Computed values

crystal  space group  case  theory  remark  result  measured
VMoRhPt  Pmmm  -  DFT (r2SCAN)  -  magnitude of the Mo quadrupole coupling constant 0.548 MHz; position of the highest-frequency peak in the molybdenum NQR spectrum 0.158 MHz  -
SrLa3Ni2O8  Amm2  -  r2SCAN+U  -  C44 81.7 GPa; C55 78.6 GPa; C66 105 GPa  -
ordered CuIn0.5Al0.5Te2  I-42m  -  r2SCAN + SOC  The undoped crystal's own electrons and holes change the coefficient by 10 μV/K or more up to 10¹⁸ per cm³ at 600 K and up to 10¹⁹ at 900 K, and the second set's often at heavier doping and lower temperature too. Those values, of which some even have their sign reversed, hang on the gap, and on giving electrons and holes the same relaxation time. r2SCAN usually makes a gap too narrow. HSE06 gives these bands a gap of 1.00 eV  σ/τ (undoped, 300 K) 9.3e-05 ×10¹⁸ per Ω m s; σ/τ (undoped, 600 K) 0.037 ×10¹⁸ per Ω m s; σ/τ (undoped, 900 K) 0.36 ×10¹⁸ per Ω m s  -
hafnium lanthanum aluminum oxide glass (Hf0.83La0.12Al0.05O1.915)  -  -  r2SCAN+rVV10  a learned potential made the glass  mass density ρm 8.805 g cm⁻³; Young's modulus E 139.643 GPa; mean cationic coordination number ⟨CN⟩ 6.466; mean bond length ⟨d⟩ 2.156 Å; per-atom formation energy -3.726 eV/atom  -
CaHOF  R3m  -  optB88-vdW  -  cell volume per atom 14 Å3/atom  -
ordered Hf0.5Ti0.5Ta7  Cmmm  -  DFT (r2SCAN)  -  Ta–Ta nearest-neighbor distance 2.79 Å; NN Hf–Ta separation 2.87 Å; NN Ti–Ta separation 2.87 Å  -
Ca2TeO5  C2/c  T = 300 K  DFT (r2SCAN)  -  third- to second-order force ratio F3/F2 in percent at classical thermal displacements 14; % of heat-carrying phonon scattering from 4ph processes 6; 100 × κC/(κP + κC) 10  -
2H β-GaSe  -  -  DFT (r2SCAN)  -  EPC constant λ at a p-type doping level of 0.1 holes/atom (r2SCAN) 0.46; ω_log (r2SCAN, 0.1 holes/atom) 9.6 meV; superconducting Tc from an anisotropic r2SCAN calculation at a hole concentration of 0.1 per atom 1.0 K; superconducting Tc at 0.1 holes/atom (r2SCAN) 0.8 K  -
Al4NP3  R3m  -  PET-OMAD-S (machine-learned potential)  -  bulk modulus 95 GPa  -
Tl3YSe3  P21/m  -  r2SCAN+rVV10  -  ΔHf -1.1 eV/atom  -
PoS2  C2/m  -  r2SCAN+rVV10 shifted to the HSE06 gap  -  refractive index at 589 nm for light polarized at 12° to a 3.38; refractive index for 589 nm light polarised parallel to the b-axis 4.99; n (λ = 589 nm, E at 11° to c) 5.20  -
TiRuAl2  Fm-3m  -  DFT-PBEsol  -  cell volume per atom 14 Å3/atom  -
ordered In0.5Sc0.25Ga0.25N  R3m  -  DFT-PBEsol  -  mass per unit volume 7.267 g cm⁻³; average nearest-neighbour interatomic distance 2.236 Å; unit-cell edge length a 3.198 Å; lattice parameter c 30.99 Å; average distance from the In site to its 6 nearest neighbors 2.302 Å  -
K5BiO5  C2/c  -  DFT (r2SCAN)  -  ΔHf -1.4 eV/atom  -
BaPd2Zn5  Immm  -  DFT (r2SCAN)  -  unscreened Drude plasma frequency ħω_p 4.97 eV; minimum unscreened plasma energy over polarizations 4.31 eV; lowest plasmon energy ħω_pl 10.64 eV; −ε1/ε2 at 633 nm 1.6; solar absorptance at zero transmittance 24 %; VLT (10 nm film) 34 %  -
SbBiTeSe2  Cm  -  HSE06+D3(BJ)  -  calculated band-gap energy 0.9 eV  SbBiTeSe2 (phase not stated): band gap 0.3 eV (single crystal, approximate, bulk gap of topological insulator)
2H-WSe2  -  scandium incorporated on the tungsten sublattice (ScW)  DD-RSH-CAM  further charges may be stable  zero-phonon line for electron capture in charge state 0 1.04 eV; Franck-Condon shift dFC for capture of an electron by a center of charge 0 0.02 eV; emission peak energy for radiative electron capture in charge state 0 1.02 eV; luminescence band width at 300 K for capture of an electron by the defect with charge 0 0.08 eV  -
Sr2TeS  P4/mmm  -  GLLB-SC  -  calculated band-gap energy 3.7 eV  -
Nb2VFe3  R-3m  -  DFT (r2SCAN)  -  maximum ρλ over the transport axes 32.7 ×10⁻¹⁶ Ω m²  -
AgMgBeAlTe4  I-4  -  r2SCAN+rVV10  -  ΔHf -0.6 eV/atom  -
CuAl2  I4/mmm  -  HISS  -  calculated band-gap energy 0.0 eV  CuAl2 (CuAl2 type, I4/mcm): band gap 0 eV (a metal, no gap)
Ba3ScIrO6  R-3c  -  DFT (r2SCAN)  -  root-mean-square displacement of Ba along one axis at 298 K 0.078 Å; root-mean-square displacement of Sc along one axis at 298 K 0.066 Å; root-mean-square displacement of Ir along one axis at 298 K 0.058 Å; root-mean-square displacement of O along one axis at 298 K 0.083 Å  -
SrAl4Ga2  Pmm2  -  optB88-vdW  doubtful: it includes the strain energy of another functional's geometry  ΔHf -0.2 eV/atom  -
merenskyite (PdTe2)  -  -  r2SCAN+rVV10  -  percent change in lattice parameter a per 1% change in volume 0.19; % change in c per 1% change in cell volume 0.61  -